Calculated properties

r2SCAN gives CaMnAs2 (P4/nmm) a largest spin moment within a sphere of 3.81 μB. r2SCAN gives ScHfAg4 (P4/mmm) a mean Bader basin volume (Sc) of 11.3 Å³, a mean Bader basin volume (Hf) of 15.2 Å³ and a mean Bader basin volume (Ag) of 21.1 Å³.